Calculated properties

Compound, Space group, System, Method, Remark, Result, experiment
Ba5SrS2Se4, C2/m, -, HISS, -, "longitudinal acoustic velocity (polycrystalline average) 4.055 km s⁻¹; speed of sound (shear waves, polycrystal) 2.340 km s⁻¹; Debye temperature from elastic constants 238.2 K", -
NaBa4Bi3O12, Im-3m, -, r2SCAN, -, bulk modulus 103 GPa, -
Mg2Ir3In, Cmmm, -, r2SCAN, -, ΔE_f -0.31 eV atom⁻¹, -
Mn3Zn5, Cmmm, -, r2SCAN, -, ΔE_f -0.09 eV atom⁻¹, -
AgAuZnGeTe4, I-4, -, PBEsol, -, theoretical band gap E_g 0.00 eV, -
Mg3IrPt2In3, P-62m, -, r2SCAN, -, size of the In NMR quadrupolar coupling C_Q 207 MHz; highest NQR transition frequency for In 34.2 MHz, -
ordered BaTe0.8Se0.2, Immm, -, r2SCAN+rVV10, -, C11 58.5 GPa; C12 9.6 GPa; C13 33.2 GPa; C22 81.0 GPa; C23 9.5 GPa; C33 58.6 GPa, -
Ca3PI3, Pmm2, -, HSE06, -, theoretical lowest direct bandgap 3.031 eV, -
TiBr2, P-3m1, -, r2SCAN+U+rVV10, -, shear modulus G 11.0 GPa; Young's modulus of elasticity 28.0 GPa; Poisson coefficient 0.27; mass density 4.23 g cm⁻³; inverse volume compressibility 18.8 GPa; Ranganathan–Ostoja-Starzewski anisotropy index 1.7, "density 4.66 g/cm³ (CdI2 type, X-ray diffraction)"
Hf4Nb3, I4/mmm, -, PBEsol, -, "c33 135.9 GPa; c44 31.24 GPa; ν_H 0.414; longitudinal acoustic velocity (polycrystalline average) 3.635 km s⁻¹; speed of sound (shear waves, polycrystal) 1.395 km s⁻¹; Debye temperature from elastic constants 174.6 K", -
Bi2MgO6, P42/mnm, -, "r2SCAN, for its lowest face", -, surface energy γ 1.02 J m⁻²; surface ionization energy 6.30 eV, -
monoclinic TaSe3 (10-1) on a tetragonal SrAu2O4 (100) substrate, -, -, r2SCAN+rVV10, -, shortest film–substrate distance 2.39 Å; interfacial dipole energy -0.75 eV, -
Cs2LiBiF6, Fm-3m, -, r2SCAN, -, ΔE_f -2.86 eV atom⁻¹, -
Mg2VO3(PO4), Cm, -, r2SCAN, -, average second-order on-site IFC of Mg atoms 140 N/m; average second-order on-site IFC of V atoms 785 N/m; average second-order on-site IFC of P atoms 984 N/m; average second-order on-site IFC of O atoms 316 N/m, -
cubic YSe (100) on a monoclinic Y2SiO5 (10-1) substrate, -, -, r2SCAN+rVV10, -, shortest film–substrate distance 2.21 Å; interfacial dipole energy -0.272 eV, -
α-Tb, -, -, "PBEsol, Reuss's bound at 300 K, on the crystal relaxed again in that", -, bulk modulus 40 GPa, "bulk modulus 39.9 GPa (298 K, isothermal)"
Cu2Hg0.25Co0.75GeS4, I-42m, random alloy, r2SCAN, -, mean abs. μ_spin in Co spheres 2.25 μ_B, -
epsilon-Cu3Sb, Pmmn, -, r2SCAN, -, bulk modulus 97 GPa, -
non-crystalline Zr33.33O66.67 (at.%), -, "Zr-site Sb (Sb_Zr), average over sites", r2SCAN, the same calculation in HSE06 failed its lab check; a learned potential made the glass, (+1/0) thermodynamic transition level above the valence band edge 2.97 eV; acceptor ionization energy (0/−1) 1.86 eV; (+1/−1) thermodynamic transition level above the valence band edge 2.41 eV, -
NbTeBr3, P2/c, -, r2SCAN+rVV10, -, EFG tensor eigenvalue V_zz for Nb -12.7 ×10²¹ V/m²; electric field gradient asymmetry η at the niobium nucleus 0.29; size of the Nb NMR quadrupolar coupling C_Q 98.0 MHz; highest NQR transition frequency for Nb 16.2 MHz; EFG tensor eigenvalue V_zz for Te 48.0 ×10²¹ V/m²; electric field gradient asymmetry η at the tellurium nucleus 0.35, -
Sn3S5Se, P31m, "(0001) biaxial strain, ε_∥ = +1.5%, ε_⊥ = 0", r2SCAN+D3(BJ), -, softest optical mode frequency at q = 0 (negative if unstable) 71.07 cm^-1, -
HfPdGa2, Cmcm, -, r2SCAN, -, avg. Bader vol. (Hf) 15.0 Å³; avg. Bader vol. (Pd) 19.5 Å³; avg. Bader vol. (Ga) 15.7 Å³, -
BeSnAsP, Cc, electrons, HSE06 + spin-orbit coupling, -, "(PF/τ)_max (300 K, abs(S) ≥ 100 μV/K) 7.8 ×10¹⁰ W/(m K² s); (PF/τ)_max (600 K, abs(S) ≥ 100 μV/K) 26 ×10¹⁰ W/(m K² s)", -
TaNbC, Fmmm, -, HSE06, -, "density of states N(E) averaged over approximately E_F ± 0.2 eV 0.376 states/eV per atom; polycrystalline shear modulus in the Voigt-Reuss-Hill approximation 140.7 GPa; Hill-averaged Young's modulus 361.9 GPa; ν_H 0.286; longitudinal acoustic velocity (polycrystalline average) 6.175 km s⁻¹; speed of sound (shear waves, polycrystal) 3.378 km s⁻¹", -
cubic perovskite KMgH3, -, -, r2SCAN, -, magnetization M 0.00 μ_B/atom, -
Na2Be2Si3O9, Pnma, -, r2SCAN, -, ratio of bulk modulus to shear modulus 1.52; longitudinal speed of sound 7.36 km s⁻¹; transverse speed of sound 4.36 km s⁻¹; Debye velocity 4.82 km s⁻¹; Debye temperature 631 K; minimum phonon thermal conductivity 1.7 W/m·K, -
K3CeU3S8, R-3m, -, r2SCAN+rVV10, -, spontaneous magnetization 0.24 T; spin polarization at the Fermi level 100 %, -
Ra2LuBiO6, Fm-3m, -, HSE06, -, theoretical band gap E_g 3.11 eV, -
calcite-type ScBO3, -, -, AFQMC on cohesion (against r2SCAN), -, auxiliary-field quantum Monte Carlo correction to the cohesive energy -0.05 eV atom⁻¹, -
Na2CeCdO4, P2/m, 300 K, r2SCAN, -, κ_L along a 3.2 W/m·K; LTC along the b-axis 4.4 W/m·K; lattice thermal conductivity along the c axis 2.5 W/m·K, -
SrB2O4, Cccm, -, r2SCAN, -, electron density-of-states effective mass 1.1 mₑ; N_c at 300 K 2.9e+19 cm^-3; CB1–CB2 separation 0.07 eV; hole eff. mass 2.6 mₑ; DOS effective mass m*_DOS (holes) 2.8 mₑ; effective valence band density of states (300 K) 1.2e+20 cm^-3, -
Y2BiRuO8, Cmmm, -, r2SCAN, -, distance to the convex hull 96 meV/atom; E_coh per atom 5.45 eV atom⁻¹; mass density 6.25 g cm⁻³; ΔE_f with SOC -2.120 eV atom⁻¹, -